DFT results

| Compound | Space group | Functional | Remark | Phonon ω$_{min}$ (imaginary modes negative) [cm^-1] | Phonon cut-off frequency ν$_{max}$ [cm^-1] |
|---|---|---|---|---|---|
| AuLaSrTe$_2$S | No. 63 | r²SCAN+rVV10 | has imaginary modes | -16 | 240 |
| GaIn$_5$S$_6$ | No. 11 | r²SCAN | has imaginary modes | -18 | 345 |